We ran PBEsol on orthorhombic Cu3Li (Pmm2) and found that its unit cell volume (4 atoms) is 45.98 Å³.
When tetragonal CuAgCa2S2F2 (P-4m2) is calculated with PBEsol, the unit cell volume is 125.3 Å³ and the number of atoms in the cell is 8.
We ran PBE on orthorhombic Nd3B2N4 (Immm) and found that its unit cell volume (18 atoms) is 243.9 Å³.
We ran PBE+U on MnPa2O6 (C2/c) and found that its unit cell volume (36 atoms) is 462.6 Å³.
We ran r2SCAN+rVV10 on monoclinic Bi2CeTl3Se6 (C2/m) and found that its unit cell volume (Z = 2) is 720.0 Å³.
When orthorhombic TaBiCa2O6 (Pmm2) is calculated with SevenNet-0 (machine-learned potential), the unit cell volume (Z = 1) is 167.9 Å³ and the volume per atom is 16.79 Å³.
When potassium blue bronze (Mo10K3O30) is calculated with optB88-vdW, the unit cell volume is 1220 Å³, the number of formula units Z is 2 and the volume per atom is 14.19 Å³.
We ran PBE+D3(BJ) on alpha-magnesium chloride and found that its unit cell volume (hexagonal axes, 9 atoms) is 199.1 Å³ and its volume per atom is 22.12 Å³.
When cubic lithium oxide (Li2O) (Fm-3m) is calculated with PBEsol, the unit cell volume is 100.3 Å³ and the number of formula units Z is 4.
We ran r2SCAN+rVV10 on tetragonal ZnAgPS4 (I-4) and found that its unit cell volume is 304.2 Å³ and its number of atoms in the cell is 14.
When orthorhombic GaKCs2P2 (Ibam) is calculated with r2SCAN+rVV10, the unit cell volume (Z = 4) is 757.9 Å³ and the volume per atom is 31.58 Å³.
We ran r2SCAN+rVV10 on orthorhombic Fe2RbSe2S (Cmcm) and found that its unit cell volume is 599.3 Å³ and its number of atoms in the cell is 24.
When SrZnO2 (Pnma) is calculated with r2SCAN+rVV10, the unit cell volume (Z = 4) is 217.0 Å³.
We ran AM05 on cubic Al3BP4 (P-43m) and found that its unit cell volume is 145.8 Å³ and its number of atoms in the cell is 8.
When monoclinic Sn2SbTe2Se (Pm) is calculated with optB88-vdW, the unit cell volume is 412.1 Å³ and the number of formula units Z is 2.
When hexagonal NbTa4C5 (P6_3/mmc) is calculated with r2SCAN, the unit cell volume is 222.6 Å³ and the number of formula units Z is 2.
We ran OFR2 on orthorhombic InCoSr (Pnma) and found that its unit cell volume is 268.7 Å³, its number of atoms in the cell is 12 and its volume per atom is 22.39 Å³.
When cubic tantalum (Ta) (Fm-3m) is calculated with r2SCAN, the unit cell volume (4 atoms) is 74.72 Å³.
When CdSnAs2 (Amm2) is calculated with PET-OMAD-S (machine-learned potential), the unit cell volume (Z = 8) is 903.1 Å³.
When cubic RuSrSe3 (Pm-3m) is calculated with MS2, the unit cell volume is 119.8 Å³ and the number of atoms in the cell is 5.
We ran r2SCAN+U+rVV10 on trigonal MnOHF (P-3m1) and found that its unit cell volume (8 atoms) is 82.48 Å³ and its volume per atom is 10.31 Å³.
When cubic AuSrBaAs (F-43m) is calculated with PET-MAD-S 1.6 (machine-learned potential), the unit cell volume is 475.0 Å³ and the number of formula units Z is 4.
We ran PBEsol on cubic ordered Ti0.5Hf0.5Fe2 (F-43m) (remark: doubtful) and found that its unit cell volume is 309.2 Å³, its number of atoms in the cell is 24 and its volume per atom is 12.88 Å³.
We ran r2SCAN+U on Sr2NpPuO6 (P21/c) and found that its unit cell volume (Z = 2) is 316.6 Å³ and its volume per atom is 15.83 Å³.